When monoclinic CoLiNaO4Ti (Cm, monoclinic) is calculated with PBE, the minimum first-shell distance around Na is 2.299 Å and the maximum distance from Na to its first-shell neighbors is 2.401 Å.